formula & space group & theory & zz component of the Ba electric-field-gradient tensor in its principal axis system [×10²¹ V/m²] & electric field gradient asymmetry η at the barium nucleus & Ba quadrupolar coupling magnitude [MHz] & highest Ba NQR frequency [MHz] & zz component of the Mg electric-field-gradient tensor in its principal axis system [×10²¹ V/m²] & electric field gradient asymmetry η at the magnesium nucleus \\
\hline
BaMgPdGa$_2$ & No. 44 & r2SCAN meta-GGA & -5.82 & 0.92 & 33.2 & 18.8 & 0.95 & 0.21 \\